{"compound": "CdO", "space_group": "Fm-3m", "method": "r²SCAN", "unit cell volume (Z = 4) [Å³]": 104.2}
{"compound": "rock-salt SrTe", "method": "CHGNet 0.3.0 (machine-learned potential)", "unit cell volume (8 atoms) [Å³]": 301.4}
{"compound": "Na₂Zn(SeO₄)₂·2H₂O", "space_group": "P1̄, #2", "method": "r²SCAN", "unit cell volume (19 atoms) [Å³]": 204.2, "volume per atom [Å³]": 10.75}
{"compound": "TiNbGe₂Si₂", "space_group": "F222, #22", "method": "optB88-vdW", "unit cell volume (Z = 4) [Å³]": 378.7, "volume per atom [Å³]": 15.78}
{"compound": "Pt₅Ag", "space_group": "Cmmm, #65", "method": "r²SCAN", "unit cell volume [Å³]": 186.1, "number of atoms in the cell": 12}
{"compound": "CrVSiO5", "space_group": "C2/c", "method": "r2SCAN+U", "unit cell volume [Å³]": 352.3, "number of atoms in the cell": 32, "volume per atom [Å³]": 11.01}
{"compound": "CrRh₂", "space_group": "P6₃/mmc, #194", "method": "HSE06", "unit cell volume [Å³]": 76.67, "number of formula units Z": 2}
{"compound": "La₁₇Sc₁₅O₄₈", "space_group": "P1̄, #2", "method": "r²SCAN", "unit cell volume [Å³]": 1086, "number of formula units Z": 1}
{"compound": "PdAl4Si", "space_group": "I41/amd", "method": "SevenNet-0 (machine-learned potential)", "unit cell volume [Å³]": 426.1, "number of formula units Z": 4}
{"compound": "Cs₂Na₂HfSe₄", "space_group": "C222, #21", "method": "PET-OMat-S (machine-learned potential)", "unit cell volume [Å³]": 702.2, "number of atoms in the cell": 18}
{"compound": "scheelite-type SrMoO₄", "space_group": "I4₁/a, #88", "method": "rev-vdW-DF2", "unit cell volume [Å³]": 351.8, "number of atoms in the cell": 24, "volume per atom [Å³]": 14.66}
{"compound": "LaYBi", "space_group": "P4/nmm, #129", "method": "PET-MAD-S 1.6 (machine-learned potential)", "unit cell volume [Å³]": 193.1, "number of atoms in the cell": 6}